amorphous silicon aluminum oxynitride (Al/(Si+Al) = 0.46, N/(N+O) = 0.11)
functional: r2SCAN with HSE06's shift
remark: a learned potential made the glass
calculated Tauc band gap: 6.013 eV
refractive index at 633 nm: 1.615

amorphous Hf₀.₅₁Ta₀.₂₆Al₀.₁₅Zr₀.₀₈O₂.₀₆
functional: r2SCAN with HSE06's shift
remark: a learned potential made the glass
calculated Tauc band gap: 4.965 eV
refractive index at 633 nm: 2.056

amorphous Zr₀.₅₉Hf₀.₂₃La₀.₁₂Ti₀.₀₆O₁.₉₄
functional: r2SCAN with HSE06's shift
remark: a learned potential made the glass
calculated Tauc band gap: 4.709 eV
refractive index at 633 nm: 2.175

amorphous Hf₀.₆₅Al₀.₂₈Zr₀.₀₇O₁.₈₆
functional: r2SCAN with HSE06's shift
remark: a learned potential made the glass
calculated Tauc band gap: 5.529 eV
refractive index at 633 nm: 2.007

amorphous Si₀.₆₈Zr₀.₁₇Al₀.₁₅O₁.₉₃
functional: r2SCAN with HSE06's shift
remark: a learned potential made the glass
calculated Tauc band gap: 5.997 eV
refractive index at 633 nm: 1.592

amorphous Ta₀.₉₃Si₀.₀₇O₂.₄₆
functional: r2SCAN with HSE06's shift
remark: a learned potential made the glass
calculated Tauc band gap: 4.722 eV
refractive index at 633 nm: 2.053

melt-quenched amorphous germanium-antimony-tellurium-selenium (28 at.% Ge, 27 at.% Sb, 23 at.% Te and 22 at.% Se)
functional: r2SCAN with HSE06's shift
remark: a learned potential made the glass; this method failed a lab check: Tauc gap, between like materials
calculated Tauc band gap: 0.500 eV

amorphous silicon calcium oxynitride (Ca/(Si+Ca) = 0.34, N/(N+O) = 0.52)
functional: r2SCAN with HSE06's shift
remark: a learned potential made the glass
calculated Tauc band gap: 4.860 eV
refractive index at 633 nm: 1.837

amorphous hafnium aluminum oxynitride (Al/(Hf+Al) = 0.23, N/(N+O) = 0.19)
functional: r2SCAN with HSE06's shift
remark: a learned potential made the glass
calculated Tauc band gap: 3.96 eV
refractive index at 633 nm: 2.161

amorphous Si82Al9Sr9 oxide
functional: r2SCAN with HSE06's shift
remark: a learned potential made the glass
calculated Tauc band gap: 7.085 eV
refractive index at 633 nm: 1.509

amorphous Si₀.₈₅Ca₀.₁₅O₁.₈₅
functional: r2SCAN with HSE06's shift
remark: a learned potential made the glass
calculated Tauc band gap: 6.788 eV
refractive index at 633 nm: 1.508

amorphous Ge₀.₂₈Sb₀.₄₂Se₀.₃
functional: r2SCAN with HSE06's shift
remark: a learned potential made the glass; this method failed a lab check: Tauc gap, between like materials
calculated Tauc band gap: 0.264 eV

amorphous Al₀.₅₂Si₀.₃₇Zr₀.₁₁O₁.₇₄
functional: r2SCAN with HSE06's shift
remark: a learned potential made the glass
calculated Tauc band gap: 5.779 eV
refractive index at 633 nm: 1.674

amorphous La₀.₆₉Si₀.₁₄Ta₀.₁₂Al₀.₀₅O₁.₆₉
functional: r2SCAN with HSE06's shift
remark: a learned potential made the glass
calculated Tauc band gap: 5.239 eV
refractive index at 633 nm: 2.014

amorphous Si₀.₅₄Ge₀.₄₆O₂
functional: r2SCAN with HSE06's shift
remark: a learned potential made the glass
calculated Tauc band gap: 5.88 eV
refractive index at 633 nm: 1.524

amorphous Zr₀.₇₂Ta₀.₂₈O₂.₁₄
functional: r2SCAN with HSE06's shift
remark: a learned potential made the glass
calculated Tauc band gap: 4.791 eV
refractive index at 633 nm: 2.177

amorphous La₀.₄₁Hf₀.₄Al₀.₁₉O₁.₇
functional: r2SCAN with HSE06's shift
remark: a learned potential made the glass
calculated Tauc band gap: 5.547 eV
refractive index at 633 nm: 2.001

amorphous aluminum silicon oxynitride (Si/(Al+Si) = 0.29, N/(N+O) = 0.17)
functional: r2SCAN with HSE06's shift
remark: a learned potential made the glass
calculated Tauc band gap: 5.387 eV
refractive index at 633 nm: 1.718

amorphous Si86Ba14 oxynitride with 57% N
functional: r2SCAN with HSE06's shift
remark: a learned potential made the glass
calculated Tauc band gap: 4.660 eV
refractive index at 633 nm: 1.826

amorphous Hf73Y20Al7 oxide
functional: r2SCAN with HSE06's shift
remark: a learned potential made the glass
calculated Tauc band gap: 5.63 eV
refractive index at 633 nm: 2.046

amorphous Ge₀.₃₉Sb₀.₁₆Te₀.₄₅
functional: r2SCAN with HSE06's shift
remark: a learned potential made the glass; this method failed a lab check: Tauc gap, between like materials
calculated Tauc band gap: 0.487 eV

amorphous Hf₀.₇₂Nb₀.₂₈O₂.₁₄
functional: r2SCAN with HSE06's shift
remark: a learned potential made the glass
calculated Tauc band gap: 4.34 eV
refractive index at 633 nm: 2.137

amorphous La₀.₇₁Ti₀.₁₅Y₀.₁₄O₁.₅₈
functional: r2SCAN with HSE06's shift
remark: a learned potential made the glass
calculated Tauc band gap: 4.731 eV
refractive index at 633 nm: 2.070

amorphous Ge₀.₃₂Te₀.₄₇Se₀.₂₁
functional: r2SCAN with HSE06's shift
remark: a learned potential made the glass; this method failed a lab check: Tauc gap, between like materials
calculated Tauc band gap: 0.602 eV